First-principles data

* monoclinic ZrO2 (space group P21/c): Boltzmann equation in the hybrid HSE06 fractional contribution of the wave-like channel to κ$_{ph}$ at T = 300 K (BTE, HSE06 force constants) 4.44 %, κ$_{ph}$ anisotropy ratio (max/min, 300 K, HSE06-BTE) 1.25, HSE06-BTE phonon thermal conductivity at 300 K, minimised over all directions 8.97 W/(m·K), mean relative phonon linewidth at 300 K (BTE, HSE06) 1.62 %, average lattice thermal conductivity at 300 K (HSE06) 10.3 W/(m·K) [experimental value: thermal conductivity = 7.1 W/(m K) (monoclinic, ceramic, 298 K, undoped)]
* NaTa3Ir3CuSnGeSb2 (space group R3m): Boltzmann equation in the hybrid HSE06 fractional contribution of the wave-like channel to κ$_{ph}$ at T = 300 K (BTE, HSE06 force constants) 1.08 %, κ$_{lat}$ anisotropy (most conductive over least conductive direction) at T = 300 K in HSE06 3.5, smallest principal value of the lattice thermal conductivity tensor at 300 K (HSE06) 2.97 W/(m·K), HSE06 average phonon linewidth-to-frequency ratio at 300 K 0.5 %, average κ$_{L}$ at 300 K (HSE06, BTE) 7.99 W/(m·K)
* VO (space group Pmmn): Boltzmann equation in the hybrid HSE06 fractional contribution of the wave-like channel to κ$_{ph}$ at T = 300 K (BTE, HSE06 force constants) 0.19 %, mean relative phonon linewidth at 300 K (BTE, HSE06) 0.59 %